Ge5HfN8 in R-3m, #166 by DFT-LDA => unit cell volume (hexagonal axes) 435.2 Å³, number of atoms in the cell 42
Nb3Tc2 in P4/mmm by r2SCAN+rVV10 => unit cell volume (Z = 2) 162.9 Å³, volume per atom 16.29 Å³
CsNCO in R3m, #160 by WC => unit cell volume (hexagonal axes) 319.8 Å³, number of atoms in the cell 12, volume per atom 26.65 Å³
TlCuO in I-4m2, #119 by r2SCAN+U => unit cell volume 458.2 Å³, number of formula units Z 8
Sc2AlSi2 in Immm, #71 by optB86b-vdW => unit cell volume 174.3 Å³, number of formula units Z 2
PdAu in R-3m, #166 by EAM (force field) => unit cell volume (hexagonal axes) 95.06 Å³, number of atoms in the cell 6
Rb2OSeCl4 in Cmcm, #63 by r2SCAN+rVV10 => unit cell volume 891.2 Å³, number of atoms in the cell 32, volume per atom 27.85 Å³
B2AsSb in P-4m2, #115 by MS2 => unit cell volume 62.92 Å³, number of formula units Z 1, volume per atom 15.73 Å³
LaAu2Sb2 in P4/nmm, #129 by r2SCAN+rVV10 => unit cell volume 250.7 Å³, number of formula units Z 2
FeNiPt in Cmcm, #63 by GGA-PBEsol => unit cell volume (Z = 4) 150.3 Å³
NaSrRu4Ge4 in F222, #22 by r2SCAN meta-GGA => unit cell volume (40 atoms) 806.0 Å³, volume per atom 20.15 Å³
SrTa2O3(PO4)2 in R-3m, #166 by r2SCAN meta-GGA => unit cell volume (hexagonal axes) 668.2 Å³, number of formula units Z 3
In4GaP4As in R3m by SOGGA11 => unit cell volume (hexagonal axes) 768.4 Å³, number of formula units Z 3
ScZr2N in P63/mmc, #194 by GGA-PBEsol => unit cell volume 142.7 Å³, number of formula units Z 2
La3Al in Pm-3m by GGA-PBEsol => unit cell volume (Z = 1) 116.7 Å³
Mg5In2 in C2/m, #12 by PET-MAD-S 1.6 (machine-learned potential) (remark: doubtful) => unit cell volume (28 atoms) 641.0 Å³